{"formula": "CuScO₂(101̄0) (P6₃/mmc) on ScAl₃N₄(010) (Cm) [wurtzite (11-20)]", "xc": "r2SCAN+rVV10 with HSE06 band edges", "Ev(CuScO₂) - Ev(ScAl₃N₄) [eV]": 0.04, "Ec(CuScO₂) - Ec(ScAl₃N₄) [eV]": -1.35}